{"formula": "HgCd7Te8", "sg": "F-43m", "case": "N on Te's site, site 16e at 0.38 0.38 0.38, in the growth that favours it most", "xc": "r2SCAN+rVV10 with HSE06 band edges", "E_form at the VBM (q = +1) [eV]": 4.83, "E_form at the VBM (q = 0) [eV]": 4.14, "E_form at the VBM (q = -1) [eV]": 4.20}
{"formula": "hexagonal Sr₃Ta₆Si₄O₂₆", "sg": "P6̄2m", "case": "Fe_{Ta} defect, defect formation energy minimized over growth conditions", "xc": "r2SCAN with HSE06 band edges", "remark": "further charges may be stable", "E_form at the VBM (q = 0) [eV]": 2.42, "E_form at the VBM (q = -1) [eV]": 4.17, "E_form at the VBM (q = -2) [eV]": 6.17}
{"formula": "orthorhombic RhSbS₃", "sg": "Pnma", "case": "Rh_{Sb} defect, defect formation energy minimized over growth conditions", "xc": "r2SCAN with HSE06 band edges", "E_form at the VBM (q = 0) [eV]": 1.29, "E_form at the VBM (q = -1) [eV]": 1.89, "E_form at the VBM (q = -2) [eV]": 2.86}
{"formula": "tetragonal MgInAlTe₄", "sg": "I4̄", "case": "F_{Te} defect, defect formation energy minimized over growth conditions", "xc": "r2SCAN+rVV10 with HSE06 band edges", "remark": "further charges may be stable", "E_form at the VBM (q = +1) [eV]": 0.87, "E_form at the VBM (q = 0) [eV]": 1.93, "E_form at the VBM (q = -1) [eV]": 2.97}
{"formula": "triclinic K₂Zn(H₂P₂O₇)₂·2H₂O", "sg": "P1̄", "case": "Ba_{K} defect, defect formation energy minimized over growth conditions", "xc": "r2SCAN with HSE06 band edges", "E_form at the VBM (q = +1) [eV]": -2.49, "E_form at the VBM (q = -1) [eV]": 9.57}
{"formula": "dolomite (CaMg(CO₃)₂)", "case": "V_{O} defect, defect formation energy minimized over growth conditions", "xc": "r2SCAN with HSE06 band edges", "E_form at the VBM (q = +2) [eV]": -2.51, "E_form at the VBM (q = +1) [eV]": -0.24, "E_form at the VBM (q = 0) [eV]": 2.48, "E_form at the VBM (q = -1) [eV]": 8.34, "E_form at the VBM (q = -2) [eV]": 15.46}
{"formula": "orthorhombic AgInS₂", "case": "substitutional terbium on the silver site, at the chemical potential limit most favorable to the defect", "xc": "r2SCAN with HSE06 band edges", "remark": "further charges may be stable", "E_form at the VBM (q = +2) [eV]": -0.50, "E_form at the VBM (q = +1) [eV]": 1.01, "E_form at the VBM (q = 0) [eV]": 2.59}
{"formula": "GdFeO3-type BiRhO₃", "case": "V_{O} defect, position 8d, fractional coordinates 0.19, 0.54, 0.67, growth limit with the lowest E_form for this defect", "xc": "r2SCAN with HSE06 band edges", "E_form at the VBM (q = 0) [eV]": 1.59, "E_form at the VBM (q = -1) [eV]": 2.62, "E_form at the VBM (q = -2) [eV]": 4.16}
{"formula": "Ga2S3", "sg": "Imm2", "case": "O on S's site, site 2a at 0 0 0.24, in the growth that favours it most", "xc": "r2SCAN with HSE06 band edges", "E_form at the VBM (q = +1) [eV]": 0.30, "E_form at the VBM (q = 0) [eV]": 0.49, "E_form at the VBM (q = -1) [eV]": 3.44, "E_form at the VBM (q = -2) [eV]": 5.60}
{"formula": "tetragonal DyBi₂O₄I", "sg": "P4/mmm", "case": "Dy_{Bi} defect, defect formation energy minimized over growth conditions", "xc": "r2SCAN with HSE06 band edges", "E_form at the VBM (q = +2) [eV]": 1.36, "E_form at the VBM (q = 0) [eV]": 0.56}
{"formula": "B1 PbSe", "case": "F_{Se} defect, defect formation energy minimized over growth conditions", "xc": "r2SCAN+rVV10 with HSE06 band edges", "remark": "further charges may be stable", "E_form at the VBM (q = +1) [eV]": 0.29, "E_form at the VBM (q = 0) [eV]": 1.01}
{"formula": "chalcopyrite ZnSiAs₂", "case": "As_{Zn} defect, defect formation energy minimized over growth conditions", "xc": "r2SCAN with HSE06 band edges", "E_form at the VBM (q = -3) [eV]": 7.05}
{"formula": "tetragonal PtS", "sg": "P4₂/m", "case": "Cuᵢ defect, defect formation energy minimized over growth conditions", "xc": "r2SCAN with HSE06 band edges", "E_form at the VBM (q = +1) [eV]": 0.56, "E_form at the VBM (q = 0) [eV]": 1.77}
{"formula": "chalcopyrite AgGaS₂", "sg": "I4̄2d", "case": "Mg_{Ga} defect, defect formation energy minimized over growth conditions", "xc": "r2SCAN with HSE06 band edges", "E_form at the VBM (q = +1) [eV]": 1.36, "E_form at the VBM (q = 0) [eV]": 1.21, "E_form at the VBM (q = -1) [eV]": 1.32}
{"formula": "monoclinic ordered ZnTe₀.₅Se₀.₅", "sg": "Cm", "case": "Li_{Zn} defect, Wyckoff site 2a, (x, y, z) = (0.75, 0, 0.22), atomic chemical potentials minimizing the defect formation energy", "xc": "r2SCAN+rVV10 with HSE06 band edges", "E_form at the VBM (q = 0) [eV]": 0.90, "E_form at the VBM (q = -1) [eV]": 0.95}
{"formula": "tetragonal Ge₃O₄", "sg": "P4₂/mbc", "case": "V_{Ge} defect, 8h position, fractional coordinates 0.15, 0.17, 0, optimal growth conditions for forming this defect", "xc": "r2SCAN with HSE06 band edges", "remark": "further charges may be stable", "E_form at the VBM (q = -2) [eV]": 3.99}
{"formula": "tetragonal Ba₃TiS₅", "sg": "I4/mcm", "case": "Nb_{Ti} defect, defect formation energy minimized over growth conditions", "xc": "r2SCAN+rVV10 with HSE06 band edges", "remark": "further charges may be stable", "E_form at the VBM (q = +1) [eV]": -0.82, "E_form at the VBM (q = 0) [eV]": 0.73, "E_form at the VBM (q = -1) [eV]": 3.15}
{"formula": "trigonal YAlTeO₆", "sg": "P3̄1c", "case": "V_{Te} defect, defect formation energy minimized over growth conditions", "xc": "r2SCAN with HSE06 band edges", "E_form at the VBM (q = +1) [eV]": 8.31, "E_form at the VBM (q = 0) [eV]": 10.61, "E_form at the VBM (q = -1) [eV]": 13.03, "E_form at the VBM (q = -2) [eV]": 16.05}
{"formula": "monoclinic Cu₂HgSnTe₂Se₂", "sg": "C2", "case": "V_{Hg} defect, defect formation energy minimized over growth conditions", "xc": "r2SCAN+rVV10 with HSE06 band edges", "E_form at the VBM (q = 0) [eV]": 1.14, "E_form at the VBM (q = -1) [eV]": 1.19, "E_form at the VBM (q = -2) [eV]": 1.36}
{"formula": "La4N2Se3", "sg": "C2/c", "case": "Mn on La's site, site 8f at 0.16 0.42 0.57, in the growth that favours it most", "xc": "r2SCAN+rVV10 with HSE06 band edges", "remark": "further charges may be stable", "E_form at the VBM (q = -1) [eV]": 3.02}
{"formula": "triclinic C₃H₄BN₂Cl₃", "sg": "P1̄", "case": "V_{H} defect, 2i site at (0.45, 0.73, 0.86), in equilibrium with the host's decomposition products", "xc": "r2SCAN+rVV10 with HSE06 band edges", "remark": "further charges may be stable", "E_form at the VBM (q = +1) [eV]": 0.18, "E_form at the VBM (q = 0) [eV]": 2.22, "E_form at the VBM (q = -1) [eV]": 4.91}
{"formula": "wurtzite InAs", "case": "N_{As} defect, defect formation energy minimized over growth conditions", "xc": "r2SCAN+rVV10 with HSE06 band edges", "E_form at the VBM (q = 0) [eV]": 1.69, "E_form at the VBM (q = -1) [eV]": 3.15}
{"formula": "monoclinic Tc₃Se₄I", "sg": "P2₁/c", "case": "F_{I} defect, defect formation energy minimized over growth conditions", "xc": "r2SCAN+rVV10 with HSE06 band edges", "E_form at the VBM (q = 0) [eV]": 0.73, "E_form at the VBM (q = -2) [eV]": 4.24}
{"formula": "monoclinic TiAs₂O₇", "sg": "C2/c", "case": "vanadium-for-titanium substitution, defect formation energy minimized over growth conditions", "xc": "r2SCAN with HSE06 band edges", "E_form at the VBM (q = +1) [eV]": -1.92, "E_form at the VBM (q = 0) [eV]": 0.33, "E_form at the VBM (q = -1) [eV]": 3.63, "E_form at the VBM (q = -2) [eV]": 8.28, "E_form at the VBM (q = -3) [eV]": 12.58}